Crystal	Symmetry	Method	Result
VOTe	Pmmn	r²SCAN+rVV10	distance to the convex hull 167 meV/atom; cohesion energy 4.95 eV per atom; DOS(EF) 0.31 per eV per atom; γ_band 2.22 mJ/(mol K²); density 6.14 g/cm3; DFT+SOC formation energy -1.515 eV per atom
MgZrCo4	F-43m	r²SCAN	distance to the convex hull 7 meV/atom; cohesion energy 4.53 eV per atom; DOS(EF) 1.24 per eV per atom; γ_band 17.52 mJ/(mol K²); density 7.20 g/cm3
Cr2SbS2	P21/m	r²SCAN	distance to the convex hull 108 meV/atom; cohesion energy 3.72 eV per atom; DOS(EF) 0.28 per eV per atom; γ_band 3.30 mJ/(mol K²); density 4.85 g/cm3; DFT+SOC formation energy -0.635 eV per atom
MgRhGe4	I4/mcm	r²SCAN	distance to the convex hull 161 meV/atom; cohesion energy 3.92 eV per atom; DOS(EF) 0.31 per eV per atom; γ_band 4.38 mJ/(mol K²); density 6.55 g/cm3
Y2IrPdIn4	Amm2	r²SCAN	distance to the convex hull 7 meV/atom; cohesion energy 4.35 eV per atom; DOS(EF) 0.52 per eV per atom; γ_band 9.76 mJ/(mol K²); density 8.87 g/cm3; DFT+SOC formation energy -0.714 eV per atom
Ti2AgN	R-3m	r²SCAN	distance to the convex hull 77 meV/atom; cohesion energy 5.27 eV per atom; DOS(EF) 0.28 per eV per atom; γ_band 2.64 mJ/(mol K²); density 6.65 g/cm3
LaCoSb3	Pbcm	r²SCAN	distance to the convex hull 59 meV/atom; cohesion energy 3.89 eV per atom; DOS(EF) 0.40 per eV per atom; γ_band 4.70 mJ/(mol K²); density 7.56 g/cm3; DFT+SOC formation energy -0.630 eV per atom
W2Ga5	P4/mbm	r²SCAN	distance to the convex hull 125 meV/atom; cohesion energy 4.26 eV per atom; DOS(EF) 0.40 per eV per atom; γ_band 6.65 mJ/(mol K²); density 10.68 g/cm3; DFT+SOC formation energy 0.055 eV per atom
BaCaPt4	F-43m	r²SCAN	distance to the convex hull 50 meV/atom; cohesion energy 5.37 eV per atom; DOS(EF) 0.75 per eV per atom; γ_band 10.56 mJ/(mol K²); density 13.24 g/cm3; DFT+SOC formation energy -0.858 eV per atom
Ni6Cu5In	P2/m	r²SCAN	distance to the convex hull 91 meV/atom; cohesion energy 4.10 eV per atom; DOS(EF) 0.66 per eV per atom; γ_band 18.6 mJ/(mol K²); density 9.38 g/cm3
Y4NiAu3	Pmm2	r²SCAN	distance to the convex hull 13 meV/atom; cohesion energy 4.72 eV per atom; DOS(EF) 0.63 per eV per atom; γ_band 11.84 mJ/(mol K²); density 9.10 g/cm3; DFT+SOC formation energy -0.830 eV per atom
V4Fe5Al	P4/mmm	r²SCAN	distance to the convex hull 77 meV/atom; cohesion energy 4.67 eV per atom; DOS(EF) 0.63 per eV per atom; γ_band 14.9 mJ/(mol K²); density 6.89 g/cm3
La3Ge5	Fdd2	r²SCAN	distance to the convex hull 0.0 meV/atom; cohesion energy 4.75 eV per atom; DOS(EF) 0.50 per eV per atom; γ_band 9.36 mJ/(mol K²); density 6.45 g/cm3
Ag5Au6Bi	Immm	r²SCAN	distance to the convex hull 52 meV/atom; cohesion energy 3.11 eV per atom; DOS(EF) 0.28 per eV per atom; γ_band 7.8 mJ/(mol K²); density 14.52 g/cm3; DFT+SOC formation energy 0.002 eV per atom
ThPdAl	P-62m	r²SCAN	distance to the convex hull 0.0 meV/atom; cohesion energy 5.37 eV per atom; DOS(EF) 0.45 per eV per atom; γ_band 3.15 mJ/(mol K²); density 9.46 g/cm3; DFT+SOC formation energy -0.839 eV per atom
SrHfBi2	R-3m	r²SCAN+rVV10	distance to the convex hull 0.0 meV/atom; cohesion energy 4.10 eV per atom; DOS(EF) 0.18 per eV per atom; γ_band 1.68 mJ/(mol K²); density 9.04 g/cm3; DFT+SOC formation energy -0.657 eV per atom
Co4Rh	I4/m	r²SCAN	distance to the convex hull 0.0 meV/atom; cohesion energy 4.89 eV per atom; DOS(EF) 0.76 per eV per atom; γ_band 8.90 mJ/(mol K²); density 9.60 g/cm3
Mg2Au	Pnma	r²SCAN	distance to the convex hull 0.0 meV/atom; cohesion energy 2.80 eV per atom; DOS(EF) 0.34 per eV per atom; γ_band 2.40 mJ/(mol K²); density 7.16 g/cm3; DFT+SOC formation energy -0.529 eV per atom
Pd2CuAu	P4/mmm	r²SCAN	distance to the convex hull 20 meV/atom; cohesion energy 3.98 eV per atom; DOS(EF) 0.57 per eV per atom; γ_band 5.40 mJ/(mol K²); density 13.28 g/cm3; DFT+SOC formation energy -0.105 eV per atom
Rb3K2IrO6	C2/m	r²SCAN	distance to the convex hull 0.0 meV/atom; cohesion energy 3.66 eV per atom; DOS(EF) 0.59 per eV per atom; γ_band 16.8 mJ/(mol K²); density 4.85 g/cm3; DFT+SOC formation energy -1.323 eV per atom
La4Au3Sb8	P-4m2	r²SCAN+rVV10	distance to the convex hull 26 meV/atom; cohesion energy 4.29 eV per atom; DOS(EF) 0.30 per eV per atom; γ_band 10.6 mJ/(mol K²); density 8.58 g/cm3; DFT+SOC formation energy -0.914 eV per atom
CaHfIr	P4/nmm	r²SCAN	distance to the convex hull 27 meV/atom; cohesion energy 5.86 eV per atom; DOS(EF) 1.02 per eV per atom; γ_band 7.23 mJ/(mol K²); density 9.31 g/cm3; DFT+SOC formation energy -0.672 eV per atom
Sr2Pt3AuSb4	P-4m2	r²SCAN	distance to the convex hull 37 meV/atom; cohesion energy 4.22 eV per atom; DOS(EF) 0.35 per eV per atom; γ_band 8.2 mJ/(mol K²); density 10.05 g/cm3; DFT+SOC formation energy -0.774 eV per atom
Mg2ZrIr	F-43m	r²SCAN	distance to the convex hull 87 meV/atom; cohesion energy 4.49 eV per atom; DOS(EF) 1.30 per eV per atom; γ_band 12.24 mJ/(mol K²); density 7.75 g/cm3; DFT+SOC formation energy -0.425 eV per atom
YRhAs	P21/m	r²SCAN	distance to the convex hull 47 meV/atom; cohesion energy 5.37 eV per atom; DOS(EF) 0.59 per eV per atom; γ_band 4.14 mJ/(mol K²); density 8.01 g/cm3
TlCuOsO5	C2/c	r²SCAN	distance to the convex hull 52 meV/atom; cohesion energy 4.47 eV per atom; DOS(EF) 0.10 per eV per atom; γ_band 1.92 mJ/(mol K²); density 8.28 g/cm3; DFT+SOC formation energy -0.912 eV per atom
Fe6AlSi	P4/mmm	r²SCAN	distance to the convex hull 9 meV/atom; cohesion energy 4.72 eV per atom; DOS(EF) 0.44 per eV per atom; γ_band 8.24 mJ/(mol K²); density 6.86 g/cm3
ZrTaGa	P4/nmm	r²SCAN	distance to the convex hull 26 meV/atom; cohesion energy 5.95 eV per atom; DOS(EF) 0.78 per eV per atom; γ_band 5.49 mJ/(mol K²); density 9.98 g/cm3; DFT+SOC formation energy -0.457 eV per atom
Ti6Si2P	P-62m	r²SCAN	distance to the convex hull 0.0 meV/atom; cohesion energy 5.43 eV per atom; DOS(EF) 0.34 per eV per atom; γ_band 7.20 mJ/(mol K²); density 4.52 g/cm3
Fe3Rh4	I4/mmm	r²SCAN	distance to the convex hull 101 meV/atom; cohesion energy 5.21 eV per atom; DOS(EF) 0.52 per eV per atom; γ_band 8.61 mJ/(mol K²); density 10.19 g/cm3
NiPtCuSn	F-43m	r²SCAN	distance to the convex hull 114 meV/atom; cohesion energy 4.56 eV per atom; DOS(EF) 0.47 per eV per atom; γ_band 4.40 mJ/(mol K²); density 12.52 g/cm3; DFT+SOC formation energy -0.173 eV per atom
MnGaAl3	Imma	r²SCAN	distance to the convex hull 99 meV/atom; cohesion energy 3.45 eV per atom; DOS(EF) 0.30 per eV per atom; γ_band 3.55 mJ/(mol K²); density 4.33 g/cm3